Within r2SCAN+rVV10, KNiGe in #129 is found to have a cell volume V of 135.0 Å³ and a number of atoms in the cell of 6.
orthorhombic cadmium stannate was studied in DFT (r2SCAN), where its unit cell volume (Z = 2) equals 177.5 Å³.